Computed values

formula & space group & method & remark & result \\
\hline
Ag2Y2CaO5 & #59 & r²SCAN & - & unit-cell volume (Z = 2) 293.4 Å³ \\
GaFe2 & #62 & r²SCAN & - & unit cell volume (Z = 4) 149.3 Å³; volume per atom 12.44 Å³ \\
TiUBaO6 & #14 & r²SCAN+U & - & unit cell volume (Z = 4) 557.6 Å³ \\
SnZr2WSe8 & P3m1 & GFN1-xTB (tight binding) & doubtful: it relaxed to a cell whose proportions differ from the given one's by over 8% & volume of the unit cell (12 atoms) 261.6 Å³ \\
Ca2CrO3(PO4) & Cm & r²SCAN+U & - & unit cell volume 303.4 Å³; number of formula units Z 2 \\
EuPbI4 & #10 & r²SCAN+rVV10 & - & unit cell volume 257.8 Å³; number of formula units Z 1 \\
TiNbMoAl2 & P-1 & PBEsol & - & cell volume 158.5 Å³; number of atoms in the cell 10; volume per atom 15.85 Å³ \\
FeMnCd2F10 & #14 & PBE+U & - & unit-cell volume 416.1 Å³; number of atoms in the cell 28; volume per atom 14.86 Å³ \\
IrAl8In7O24 & #164 & r²SCANh & - & unit-cell volume 426.8 Å³; number of atoms in the cell 40; volume per atom 10.67 Å³ \\
HfZrS4 & #115 & PBEsol & - & cell volume V 119.3 Å³; number of formula units Z 1 \\
LiB (lithium monoboride) & #166 & r²SCAN+D4 & - & conventional cell volume (hexagonal axes) 130.8 Å³; number of atoms in the cell 12; volume per atom 10.90 Å³ \\
Co10Sr12O27 & #1 & r²SCAN+U & - & unit cell volume (Z = 1) 670.3 Å³ \\